Computed values

r2SCAN+rVV10 gives C18H42O2OsP2 (space group P-1) an osmium 5d occupation number per atom of 6.1, an occupied Os 5d band center relative to the valence band maximum of -2.23 eV, a hydrogen 1s occupation number per atom of 0.7, an occupied H 1s band center relative to the valence band maximum of -5.33 eV, a carbon 2p occupation number per atom of 3.1 and an occupied C 2p band center relative to the valence band maximum of -5.28 eV.
r²SCAN gives BaScBS4 (space group P2_1/m) (remark: elastically unstable) an elastic tensor component C11 of 105 GPa, an elastic tensor component C12 of 27.5 GPa, an elastic tensor component C13 of 29.8 GPa, an elastic tensor component C22 of 90.6 GPa, an elastic tensor component C23 of 24.7 GPa and an elastic tensor component C33 of 121 GPa.
r²SCAN gives YAg3 (space group I4/mmm) a N(EF) of 0.51 per eV per atom.
r²SCAN gives LaZnO2 (space group P-1) a calculated band gap of 1.2 eV.
PET-MAD-S 1.6 (machine-learned potential) gives Ga8PAs4Sb3 (space group R3m) a G_Hill of 36.60 GPa, a Hill Young's modulus EH of 90.91 GPa, an elastic constant C11 of 111.7 GPa, an elastic constant C12 of 33.65 GPa, an elastic constant C13 of 28.20 GPa and an elastic constant C33 of 125.0 GPa.
LDA predicts that C2H6N10O2 (space group P-1) (at p = 3 GPa) has a CBM effective mass of 2.97 m_0.
PBEsol+DMFT at 600 K with a fixed double counting gives Ti4CrMnInAl (space group R3m) a magnetic-ion PDOS normalized to the total DOS at the poorer DMFT gap edge (0 when the gap is absent or determined by a wide band) of 0.00 %.
r2SCAN+U+rVV10 gives Sr2MnO3Br (space group P4/nmm) an imaginary part of the interband dielectric function at 3 eV of 0.33 and an imaginary part of the interband dielectric function at 5 eV of 2.1.
r2SCAN+U predicts that a (100)-oriented surface of double perovskite Sr2CrTaO6 (terminated by Sr2O2 over CrTaO4 and, on the other side, terminated by CrTaO4 over Sr2O2) has a mean specific surface energy of 1.40 J/m^2, an ESS − EV (filled surface states) of 0.38 eV, a surface LUMO depth below the bulk conduction band minimum of 0.19 eV and a mean surface stress (fxx + fyy)/2 (tension positive) of 2.0 N/m.
r²SCAN gives Ag2Zn2F7 (space group Fd-3m) a nearest-neighbour bond length d(Zn–F) of 2.02 Å and a nearest-neighbour bond length d(Ag–F) of 2.25 Å.
HSE06 predicts that Cd(H2PO3)2·H2O (space group P-1) has a high-frequency dielectric constant of 2.52, a refractive index of 1.59, a n_max − n_min of 0.070, a normal-incidence reflectance below the band gap of 0.051 and an electronic polarizability of 13.0 Å³ per formula unit.
r²SCAN gives LaMg2Pd9 (space group P4/mmm) an avg. Im ε_inter for λ from 800 to 2500 nm of 28.